trigonal Cr$_{4}$VTe$_{8}$ (P$\bar{3}$m1) was studied in r2SCAN+rVV10, where its unit-cell volume (13 atoms) equals 328.6 Å³ and its volume per atom equals 25.28 Å³.
Within PBE+D3(BJ), 2H beta-gallium selenide is found to have a unit-cell volume of 196.2 Å³ and a number of atoms in the cell of 8.